GAM gives Cs5AuO2Te (space group P4/mmm, tetragonal) a volume of the conventional unit cell of 381.6 Å³ and a number of atoms in the cell of 9.
r2SCAN+rVV10 predicts that SnGe4Te5 (space group Cm, monoclinic) has a volume of the conventional unit cell of 568.8 Å³, a number of formula units Z of 2 and a volume per atom of 28.44 Å³.
r2SCAN+SOC predicts that BaMgAuGa2 (space group Imm2, orthorhombic) has a volume of the conventional unit cell of 235.3 Å³ and a number of formula units Z of 2.
GGA-PBE gives TiNbWAl5 (space group P4/mmm, tetragonal) a volume of the conventional unit cell (8 atoms) of 128.9 Å³ and a volume per atom of 16.11 Å³.
SevenNet-l3i5+D3(BJ) (machine-learned potential) predicts that Zn3In2O6 (space group P3m1) has a volume of the conventional unit cell (Z = 1) of 143.6 Å³.
r²SCAN predicts that Tl2MnTi2S6 (space group C2/m, monoclinic) has a volume of the conventional unit cell (Z = 2) of 499.2 Å³ and a volume per atom of 22.69 Å³.
r²SCAN gives Y3Au2In (space group P4/mmm, tetragonal) a volume of the conventional unit cell of 145.3 Å³, a number of formula units Z of 1 and a volume per atom of 24.22 Å³.
GFN1-xTB (tight binding) predicts that bcc Ag has a volume of the conventional unit cell of 38.14 Å³, a number of atoms in the cell of 2 and a volume per atom of 19.07 Å³.